We ran r²SCAN on Ge₂MnRe (P2₁) and found that its unit cell volume (8 atoms) is 116.5 Å³.
We ran r²SCAN on Hf2Co3Ni (R-3m) and found that its unit cell volume (hexagonal axes, 18 atoms) is 245.9 Å³.
We ran MACE-MPA-0 (machine-learned potential) on HfN₈Zr₇ (C2/m) and found that its unit cell volume (32 atoms) is 389.4 Å³.
When BaI₆LaNa (P3) is calculated with PBEsol, the unit cell volume (Z = 1) is 330.3 Å³ and the volume per atom is 36.70 Å³.
When Al₂H₂Mn₃O₁₂Si (P2/m) is calculated with r²SCAN+rVV10, the unit cell volume is 160.8 Å³, the number of atoms in the cell is 20 and the volume per atom is 8.040 Å³.
When Hg₄STe₆Zn₃ (R3m) is calculated with Stillinger-Weber (force field), the unit cell volume (hexagonal axes) is 1251 Å³ and the number of formula units Z is 3.
When B₄C₄LaSc (P4/m) is calculated with PBE, the unit cell volume (10 atoms) is 105.9 Å³.
When Mo₃Ta₂V (P4/mmm) is calculated with r²SCAN-L, the unit cell volume (Z = 1) is 96.42 Å³ and the volume per atom is 16.07 Å³.
We ran r²SCAN on HoO₆RhSr₃ (R3̄c) and found that its unit cell volume (hexagonal axes) is 933.2 Å³, its number of atoms in the cell is 66 and its volume per atom is 14.14 Å³.
When ZnIn2SnSb4 (I-42m) is calculated with PBEsol, the unit cell volume is 524.9 Å³ and the number of formula units Z is 2.
When SSeSn (P3m1) is calculated with r²SCAN+D3(BJ), the unit cell volume is 369.0 Å³ and the number of atoms in the cell is 15.
When Zr4LiAlC2 (P-6m2) is calculated with PBE, the unit cell volume (Z = 1) is 146.0 Å³.
We ran r²SCAN on PtV₇ (Im3̄m) and found that its unit cell volume is 213.5 Å³ and its number of formula units Z is 2.
We ran PET-MAD-S 1.6+D3(BJ) (machine-learned potential) on AsBiGa₄PSb (Pm) and found that its unit cell volume (Z = 1) is 202.5 Å³.
When alpha-quartz O₂Si (P3₁21) is calculated with LAK, the unit cell volume (9 atoms) is 112.8 Å³ and the volume per atom is 12.54 Å³.
When MgCrO4 (Cmcm) is calculated with SevenNet-0 (machine-learned potential), the unit cell volume (24 atoms) is 307.6 Å³.
When La₂LuO₆Y (Pm) is calculated with PBEsol, the unit cell volume is 144.6 Å³ and the number of atoms in the cell is 10.
When MgAgAs-type LuNiSb is calculated with r²SCAN, the unit cell volume (Z = 4) is 241.2 Å³.
We ran MACE-MPA-0 (machine-learned potential) on AsSc (F4̄3m) and found that its unit cell volume (Z = 4) is 233.1 Å³.
When Mo₃RbSe₃ (P6₃/m) is calculated with r²SCAN, the unit cell volume (Z = 2) is 345.9 Å³ and the volume per atom is 24.71 Å³.
When FeMnNi₃Pd₃ (P4mm) is calculated with MACE-MPA-0 (machine-learned potential), the unit cell volume (Z = 1) is 106.0 Å³.
We ran r²SCAN+rVV10 on AuF₃Sn (P1̄) and found that its unit cell volume is 1266 Å³, its number of atoms in the cell is 80 and its volume per atom is 15.82 Å³.
We ran SevenNet-l3i5 (machine-learned potential) on CdMgPb₂Sb₄ (I4̄) and found that its unit cell volume (16 atoms) is 616.8 Å³ and its volume per atom is 38.55 Å³.
We ran PET-OMat-S (machine-learned potential) on InB3PSb3 (Pmm2) and found that its unit cell volume (Z = 1) is 167.0 Å³.